Calculated properties

Q: What does DFT-r2SCAN give for Br2 F2 Rb1 Sc1 in P4/mmm?
A: The average high-frequency dielectric constant is 2.830, the long-wavelength refractive index n_∞ averaged over polarisation directions is 1.682 and the refractive index difference n_e − n_o is 0.186.

Q: What does EV93 give for Al1 Na1 Se2 in I4̄2d?
A: The average high-frequency dielectric constant is 4.412, the long-wavelength refractive index n_∞ averaged over polarisation directions is 2.100 and the refractive index difference n_e − n_o is -0.026.

Q: What does DFT-PBEsol give for Ag2GaBSSe3 in P1 (-1% biaxial strain in the (001) plane) (remark: doubtful)?
A: The average high-frequency dielectric constant is 9.235 and the long-wavelength refractive index n_∞ averaged over polarisation directions is 3.039.

Q: What does DFT (LDA) give for Mg1 Rh1 Ti1 Tl1 in F4̄3m (remark: doubtful)?
A: The average high-frequency dielectric constant is 26.39 and the long-wavelength refractive index n_∞ averaged over polarisation directions is 5.137.

Task: estimate the DFT-r2SCAN result for Mg3Sb2O8 in R-3m.
Answer: average high-frequency dielectric constant 3.434 and long-wavelength refractive index n_∞ averaged over polarisation directions 1.853

Task: estimate the DFT-PBEsol result for MgIn2SeS3 in P1.
Answer: average high-frequency dielectric constant 5.923 and long-wavelength refractive index n_∞ averaged over polarisation directions 2.434

Q: What does SOGGA give for C1 Cl1 O2 Pb1 in C2/m (under biaxial strain of +2% in the (010) plane)?
A: The average high-frequency dielectric constant is 4.484 and the long-wavelength refractive index n_∞ averaged over polarisation directions is 2.118.

Task: estimate the DFT-r2SCAN result for Al2 Cu2 S1 Se1 Te2 in C2 (uniaxial strain ε = +3% along [010]) (remark: doubtful).
Answer: average high-frequency dielectric constant 7.601 and long-wavelength refractive index n_∞ averaged over polarisation directions 2.757